Simulation summary

When Hf₆InGaN (No. 216) is calculated with PET-OMat-S (machine-learned potential), the unit cell volume (36 atoms) is 687.0 Å³.
When K₄H₃(OH) (No. 160) is calculated with rev-vdW-DF2, the unit cell volume (hexagonal axes, 27 atoms) is 537.0 Å³.
When BeNi₂F₉ (No. 1) is calculated with r2SCAN+U, the volume of the unit cell is 126.7 Å³ and the number of formula units Z is 1.
When Ba₃CeTh₂N₆ (No. 12) is calculated with r2SCAN meta-GGA, the unit cell volume is 468.5 Å³ and the number of formula units Z is 2.
We ran GGA-PBEsol on V₅Mg (No. 65) and found that its conventional cell volume is 167.2 Å³ and its number of atoms in the cell is 12.
We ran SCAN on L12 VRh₃ and found that its unit-cell volume (4 atoms) is 52.84 Å³.
We ran r2SCAN meta-GGA on Sn (Pm-3n) and found that its volume of the unit cell is 222.6 Å³ and its number of atoms in the cell is 8.
We ran r2SCAN meta-GGA on TaMoCN (No. 156) and found that its unit cell volume (4 atoms) is 42.74 Å³ and its volume per atom is 10.69 Å³.
We ran r2SCAN+rVV10 on CuMgCrTe3 (R3m) and found that its volume of the unit cell (hexagonal axes) is 437.4 Å³, its number of formula units Z is 3 and its volume per atom is 24.30 Å³.
When CoCuTe₄ (No. 14) is calculated with GGA-PBE, the volume of the unit cell (12 atoms) is 278.5 Å³.
When KTlNbCl6 (P-31c) is calculated with r2SCAN+rVV10, the cell volume (18 atoms) is 544.5 Å³.
We ran r2SCAN+rVV10 on CaMnIn4Se8 (R3m) and found that its conventional cell volume (hexagonal axes) is 1126 Å³ and its number of atoms in the cell is 42.
We ran PET-MAD-S 1.6 (machine-learned potential) on Pd4Zn3Ag2 (Immm) and found that its cell volume V (18 atoms) is 267.3 Å³.
When ScZnRhO4 (Imma) is calculated with HSEsol, the unit cell volume is 308.3 Å³ and the number of formula units Z is 4.
When AgCuS (No. 62) is calculated with PET-OMAD-S (machine-learned potential), the volume of the unit cell (12 atoms) is 202.1 Å³.
We ran GGA-PBEsol on CsRbReO₄ (No. 82) and found that its conventional cell volume (Z = 2) is 401.3 Å³.
We ran DFT-LDA on PbSnO₃ (No. 99) and found that its unit cell volume is 66.98 Å³, its number of atoms in the cell is 5 and its volume per atom is 13.40 Å³.
We ran r2SCAN+rVV10 on zinc blende ScN (No. 216) and found that its unit cell volume is 115.0 Å³, its number of formula units Z is 4 and its volume per atom is 14.37 Å³.
We ran GGA-PBE on Pb₂SnTiO₆ (No. 25) and found that its conventional cell volume (10 atoms) is 138.3 Å³.
When Na₂OsO₅ (No. 9) is calculated with r2SCAN meta-GGA, the volume of the unit cell is 446.7 Å³, the number of formula units Z is 4 and the volume per atom is 13.96 Å³.
When AgAu₃In₈ (No. 89) is calculated with SG4, the conventional cell volume (Z = 1) is 258.9 Å³.
When Sr₂MgAlIn₂ (No. 1) is calculated with PET-OMat-S (machine-learned potential), the cell volume V (6 atoms) is 176.2 Å³.
When NiFeTi₂O₆ (No. 1) is calculated with r2SCAN+U, the cell volume V is 103.7 Å³ and the number of atoms in the cell is 10.
We ran r2SCAN meta-GGA on Sr₂CuO₂Se (No. 123) and found that its unit cell volume is 106.4 Å³ and its number of formula units Z is 1.
When NaNbS₃ (No. 38) is calculated with r2SCAN meta-GGA, the unit-cell volume (10 atoms) is 237.3 Å³ and the volume per atom is 23.73 Å³.
When TlPb₁₅Se₁₆ (No. 229) is calculated with r2SCAN+rVV10, the cell volume V (Z = 2) is 1845 Å³.
We ran GGA-PBE on In₄GaAl₂Sb₇ (No. 160) and found that its unit cell volume (hexagonal axes, Z = 3) is 1417 Å³.
When Sc₂AgC (No. 166) is calculated with mBEEF, the volume of the conventional unit cell (hexagonal axes) is 208.2 Å³ and the number of atoms in the cell is 12.
When VNiF (No. 160) is calculated with GGA-PBE, the unit-cell volume (hexagonal axes, Z = 3) is 104.2 Å³.
When spinel CdCr2O4 (Fd-3m) is calculated with r2SCAN+U, the unit cell volume is 641.8 Å³ and the number of atoms in the cell is 56.
We ran r2SCAN meta-GGA on Gd₃YV₄O₁₆ (No. 21) and found that its unit cell volume (48 atoms) is 654.7 Å³ and its volume per atom is 13.64 Å³.
When BaSrTiSnO₆ (No. 25) is calculated with rigid-ion Morse (force field) (remark: doubtful), the unit cell volume (Z = 1) is 130.8 Å³.